First-principles data

According to Stillinger-Weber (force field), wurtzite HgTe has a cell volume (Z = 2) of 134.8 Å³.
According to r²SCAN, ScAu2 [No. 139] has a cell volume of 109.9 Å³ and a number of atoms in the cell of 6.